Simulation summary

## W5B21 (space group P63/m)
revTPSS results
unit cell volume (52 atoms): 438.4 Å³

## PbP (space group R-3m)
vdW-DF-C09 results
unit cell volume (hexagonal axes, Z = 6): 344.5 Å³
volume per atom: 28.71 Å³